tetragonal GeSe2 (germanium diselenide) in I-42d, #122, W on the Ge site, on 1 of 10 sublattice sites by DFT (PBEsol) -> ΔE_sub 1.27 eV
TaTe4 in C2/c, Mn substituting for Ta, 1 in 6 by DFT (PBEsol) -> ΔE_sub 1.66 eV
tetragonal Hf3Zr2CN4 in I4mm, #107, Si on the C site, on 1 of 5 sublattice sites by HSE06 hybrid DFT -> ΔE_sub 4.15 eV
Ba3LaTa2O9 in P-3m1, Ti substituting for Ta, 1 in 6 by r2SCAN-L (remark: doubtful: it includes the strain energy of another functional's geometry) -> ΔE_sub -1.63 eV
Rh2Pt9Au in P4/mmm, Ag substituting for Rh, 1 in 4 by r2SCAN meta-GGA -> ΔE_sub 0.06 eV
trigonal Hf3Ti3GeSi2 in P31m, #157, Ta on the Hf site, on 1 of 9 sublattice sites by PET-MAD-S 1.6 (machine-learned potential) -> ΔE_sub 0.42 eV
tetragonal ZnTa2O6 (zinc tantalate) in P4_2/mnm, #136, Mo on the Zn site, on 1 of 4 sublattice sites by r2SCAN meta-GGA -> ΔE_sub 1.41 eV
trigonal FrAu3Se2 in P-3m1, #164, Mg on the Au site, on 1 of 18 sublattice sites by DFT (PBEsol) -> ΔE_sub -0.18 eV
hexagonal Nb4ZnSnC2 in P-6m2, #187, Li on the Zn site, on 1 of 4 sublattice sites by PET-OMat-S (machine-learned potential) -> ΔE_sub 0.86 eV
triclinic Ta3Ti2VC6 in P-1, #2, Hf on the Ta site (site 2 of 2), on 1 of 6 sublattice sites by PET-MAD-S 1.6 (machine-learned potential) -> ΔE_sub -0.57 eV
tetragonal HfS2 (hafnium disulfide) in I4_1/amd, #141, As on the S site, on 1 of 16 sublattice sites by PET-OMat-S (machine-learned potential) -> ΔE_sub 2.72 eV
RuTlOCl4, Te on the Cl site in a sheet, on 1 of 16 sublattice sites by DFT (PBEsol) -> ΔE_sub 1.23 eV
tetragonal Cu2CdSnTe4 in I-42m, #121, Pt on the Cd site, on 1 of 4 sublattice sites by r2SCAN+SOC (remark: doubtful: it includes the strain energy of another functional's geometry) -> ΔE_sub 1.26 eV
orthorhombic BaCu2P4 in Fddd, #70, As on the P site, on 1 of 24 sublattice sites by GAM (remark: doubtful: it includes the strain energy of another functional's geometry) -> ΔE_sub 0.33 eV
rhombohedral BiRhF6 in R-3, #148, Ru on the Rh site, on 1 of 4 sublattice sites by HSE06 hybrid DFT (remark: doubtful: it relaxed to a cell whose proportions differ from the given one's by over 8%) -> ΔE_sub -0.11 eV
Cu2Sb-type manganese aluminum germanide, As on the Al site, on 1 of 8 sublattice sites by DFT (PBEsol) -> ΔE_sub 0.71 eV